First-principles data

Calculations on BaCePt2As2 (space group P-3m1) with r²SCAN yield a formation enthalpy of -1.3 eV/atom.